Calculations on the (110) surface plane of zircon LuVO4 (outermost layer 2 O, subsurface LuV, from the bulk band edges) with hybrid DFT (HSE06) yield a surface ionisation energy of 9.06 eV. With hybrid DFT (HSE06), we obtain for the (001) surface plane of ZnInGaTeSe3 (P1) (outermost layer half a layer of Te, subsurface Ga, from the bulk band edges) a surface ionisation energy of 6.13 eV. Calculations on the (100) surface plane of Ga3AlO6 (P21/m) with DFT (r2SCAN) yield a surface ionisation energy of 7.32 eV. With hybrid DFT (HSE06), we obtain for the (101) surface plane of orthorhombic Sr2Si (outermost layer Sr, subsurface Si, from the bulk band edges) a surface ionisation energy of 2.79 eV. Calculations on the (211) surface plane of Cu2CdO4 (I41/a) with r2SCAN+U yield a surface ionisation energy of 6.23 eV. Calculations on the (101) surface plane of Ba2SrWO6 (I4/m) (outermost layer half a layer of Sr, subsurface O, from the bulk band edges) with DFT (r2SCAN) yield a surface ionisation energy of 3.26 eV. With DFT (r2SCAN), we obtain for the (100) surface plane of Tl2MnSiSe4 (I-42m) (thickness t = 7.9 Å) (remark: not the ground state) a surface ionisation energy of 5.62 eV. Calculations on the (11-1) surface plane of Cs3NaPt2(CN)8·3H2O (C2/c) (outermost layer N, subsurface C, NH, Cs (out of CsC), C, H, Pt (out of PtN), half a layer of C2O2, N (out of PtN), C (out of CsC), Cs, N and H, from the bulk band edges) with r2SCAN+rVV10 yield a surface ionisation energy of 5.97 eV. With DFT (r2SCAN), we obtain for the (10-11) surface plane of Ba4TiRu3O12 (R-3m) (outermost layer Ti, subsurface Ba, from the bulk band edges) a surface ionisation energy of 3.32 eV. With r2SCAN+rVV10, we obtain for the (101) surface of TlSn2Br5 (I4/mcm) (ending in half a plane of Br over Br and Sn, from the bulk band edges) a surface ionisation energy of 6.46 eV. Calculations on the (01-12) surface plane of Cs3Y2Br9 (R-3c) (outermost layer Br, subsurface Cs, from the bulk band edges) with hybrid DFT (HSE06) yield a surface ionisation energy of 7.56 eV. Calculations on the (110) surface plane of Ag2BiSbSe4 (Imma) (thickness t = 11.4 Å) with SG4 yield a surface ionisation energy of 4.44 eV. With DFT (r2SCAN), we obtain for the (11-20) surface plane of AuSiP (R3m) (outermost layer AuSiP, subsurface AuSiP, from the bulk band edges) a surface ionisation energy of 5.89 eV. With hybrid DFT (HSE06), we obtain for the (01-1) surface plane of Lu2Cu(SO4)2(TeO3)2 (P-1) (outermost layer O, subsurface O, half a layer of S, O, O and Lu, from the bulk band edges) a surface ionisation energy of 10.30 eV. Calculations on the (001) surface plane of BaCuO2 (Cmcm) (outermost layer BaCuO2, subsurface BaCuO2, pattern: 2 of 2 that end so, from the bulk band edges) with hybrid DFT (HSE06) yield a surface ionisation energy of 4.12 eV. Calculations on the (001) surface plane of Ti2GeO6 (P42/mnm) (thickness t = 4.4 Å) with HISS yield a surface ionisation energy of 6.59 eV. Calculations on the (100) surface plane of BiSb3Te6 (Cm) (outermost layer 2 Te, subsurface Sb, from the bulk band edges) with r2SCAN+rVV10 yield a surface ionisation energy of 4.79 eV. Calculations on the (010) surface plane of CuZnF4 (C2/c) (outermost layer 4 F, subsurface Zn, from the bulk band edges) with DFT (r2SCAN) yield a surface ionisation energy of 8.15 eV. Calculations on the (110) surface of Dy3InS6 (Pnnm) (ending in In2S3 (out of In2S4) over S, from the bulk band edges) with DFT (r2SCAN) (remark: 4f levels left out) yield a surface ionisation energy of 6.50 eV. Calculations on an ultrathin sheet of Pt2SSe3 with HISS yield an ionisation energy of 6.55 eV. With DFT (r2SCAN), we obtain for the (100) surface of CdAs (Pbca) a surface ionisation energy of 4.98 eV. Calculations on the (0001) surface plane of layered LiCoO2 (R-3m) (non-spin-polarized) with r2SCAN+U yield a surface ionisation energy of 3.17 eV. Calculations on the (01-11) surface plane of Bi2Mg4O9 (P-3c1) (outermost layer O, subsurface Mg and O, from the bulk band edges) with hybrid DFT (HSE06) yield a surface ionisation energy of 7.16 eV. Calculations on the (0001) surface plane of GeSbTe (P-3m1) with r2SCAN+rVV10 yield a surface ionisation energy of 4.80 eV.